[r²SCAN] KTaMoO6 in #143: distance to the next valence band = 0.01 eV
[r2SCAN with spin–orbit coupling] ZnAs in #61 (remark: The undoped crystal's own electrons and holes change the coefficient by 10 μV/K or more up to 10¹⁸ per cm³ at 600 K and up to 10¹⁹ at 900 K, and the second set's often at heavier doping and lower temperature too. Those values hang on the gap, and on giving electrons and holes the same relaxation time. r2SCAN usually makes a gap too narrow. HSE06 gives these bands a gap of 0.90 eV): undoped conductivity over relaxation time (a, 300 K) = 2.1e-05 ×10¹⁸ per Ω m s, undoped conductivity over relaxation time (a, 600 K) = 0.022 ×10¹⁸ per Ω m s, undoped conductivity over relaxation time (a, 900 K) = 0.29 ×10¹⁸ per Ω m s, undoped conductivity over relaxation time (b, 300 K) = 1.6e-05 ×10¹⁸ per Ω m s, undoped conductivity over relaxation time (b, 600 K) = 0.019 ×10¹⁸ per Ω m s, undoped conductivity over relaxation time (b, 900 K) = 0.25 ×10¹⁸ per Ω m s
[HSE06 with spin–orbit coupling] Al0.0625Ga0.9375As0.0625Sb0.9375/InAs heterojunction on a (001) InAs substrate: electron barrier from the first layer into the second = -0.837 eV, hole barrier from the first layer into the second = 0.528 eV, calculated first layer's gap = 0.609 eV, calculated second layer's gap = 0.300 eV
[r²SCAN] Ag3PtF7 in #8: powder d = 8.85 pm/V, largest d with pump and harmonic polarised alike = 20.2 pm/V, Miller ratio = 0.471 pm/V
[r²SCAN] Sn3Sc/a-SiO2 gate stack (remark: a learned potential made the glass): effective work function = 3.939 eV, work function of the parted electrode = 3.965 eV, unrelaxed work of separation = 0.308 J/m²
[r²SCAN] Eu2Sn2O7 pyrochlore: other spins edge below the valence band top = 0.38 eV, other spins edge above the conduction band bottom = 2.90 eV
[r2SCAN+rVV10 shifted to the HSE06 gap] Tl3La2NpTe6 in #12: calculated onset above band gap = 0.42 eV, onset of direct absorption at 10 per μm = 2.22 eV, direct absorption at 589 nm = 8.7 per μm, efficiency of an ideal solar cell 0.5 μm thick by direct absorption = 20.8 %
[r²SCAN] Na2AuCoO4 in #38 (remark: not the ground state; doubtful): hole mass (harmonic mean over directions) = 2.559 m_e
[r²SCAN] Fr2KGa3F12 in #166: electrons per atom (filled shells, K 3p) = 6.0, band centre from the valence band top (filled shells, K 3p) = -8.83 eV, electrons per atom (filled shells, Ga 4s) = 0.4, band centre from the valence band top (filled shells, Ga 4s) = -5.01 eV, electrons per atom (filled shells, Ga 4p) = 0.6, band centre from the valence band top (filled shells, Ga 4p) = -3.00 eV
[GGA-PBEsol] Ba2VN3 in Cmcm, C substituting for N (6-fold site), 1 in 18: calculated widest gap near the Fermi level = 0.335 eV, calculated gap between filled and empty levels = 0.335 eV
[r²SCAN] LaNiAgGa2 in #129: volume = 19.1 Å³/atom
[r²SCAN] ZnNbF6 in C2/m: electron effective mass = 28.00 m_e
[r²SCAN] largely disordered PbSr/a-ZrO2 gate stack, with 7 O/nm² at the interface (remark: a learned potential made the glass; this method failed its lab check): effective work function = 4.179 eV
[MACE-MPA-0 (machine-learned potential)] YbMn2Pb2 in I4/mmm (remark: not the ground state): elastic constant C44 = 20.24 GPa, Poisson's ratio (Hill average) = 0.412
[HSE] Hg5O4Cl2 in Ibam, (130) surface, ending in Cl (out of Hg2Cl) over Cl, HgO2, 2 O, Hg, 2 Hg (out of Hg2Cl) and 2 Hg, from the bulk band edges: surface electron affinity = 5.96 eV
[r2SCAN+U] TlCuPO4 in #15: Neel temperature = 17 K, mean field temperature = 86 K, Curie Weiss temperature = -81 K, magnon bandwidth = 46 meV, fastest magnon speed = 23 km/s
[r2SCAN+rVV10] needle-like SrHfSe3 in Pnma: volume = 25.4 Å³/atom
[r2SCAN+U+rVV10 shifted to the HSE06 gap] Cr2O2BrF in #25: refractive index at long wavelengths = 2.07, electronic permittivity = 4.29, refractive index at 589 nm = 2.15, birefringence at long wavelengths = 0.112, birefringence at 589 nm = 0.128, Abbe number = 18
[r²SCAN] ScPd2Zn2 in #12, (110) face, a half-occupied layer of Sc termination above Zn: outer atoms move out from slab middle (Sc) = -0.25 Å
[r2SCAN-L] CdZn5S4Te2 in #146: hole mass (harmonic mean over directions) = 0.371 m_e
[r2SCAN+rVV10 with HSE06 band edges] ML WSe2/Cr (110) (remark: this method failed a lab check: a barrier's change between two contacts, against spectra): electron barrier = 0.759 eV, hole barrier = 0.990 eV
[r²SCAN] ScRh4Sn2 in #166: volume = 17.3 Å³/atom
[r2SCAN+rVV10] Sr8IrAu2 in #12: resistivity times mean free path along worst axis = 45.0 ×10⁻¹⁶ Ω m²
[r²SCAN] La5Ag4In in #123: volume = 28.4 Å³/atom
[r²SCAN] Pd2HfIn in #123: electrons per atom (filled shells, Pd 4d) = 9.2, band centre from the Fermi level (filled shells, Pd 4d) = -3.66 eV, electrons per atom (filled shells, Hf 5d) = 2.8, band centre from the Fermi level (filled shells, Hf 5d) = -3.02 eV, electrons per atom (filled shells, In 5s) = 1.1, band centre from the Fermi level (filled shells, In 5s) = -6.02 eV
[r²SCAN] Y4RhAl12 in #229: formation energy = -0.58 eV/atom
[r²SCAN] tetragonal PdO, at 300 K: lattice thermal conductivity (a) = 84 W/(m K), lattice thermal conductivity (b) = 84 W/(m K), lattice thermal conductivity (c) = 81 W/(m K)
[r²SCAN] Sr2GaSn3 in #25: interband ε2 (3 eV) = 11, interband ε2 (5 eV) = 6.0
[r²SCAN] Nb5Pd4Pt in #123: states at the Fermi level = 0.71 per eV per atom
[r2SCAN with spin–orbit coupling] MoFe2GaN in #123: orbital moments (spins along a, N) = 0.000 μB
[r²SCAN] VW4Si3 in #140, (321) face: surface energy = 2.64 J/m2
[HSE] Sr2ZnSbP in #11, Zn vacancy defect (VZn) (remark: further charges may be stable): transition level above valence band (+2/0) = 0.05 eV, transition level below conduction band (+2/0) = 0.94 eV, transition level above valence band (0/-2) = 0.45 eV, transition level below conduction band (0/-2) = 0.54 eV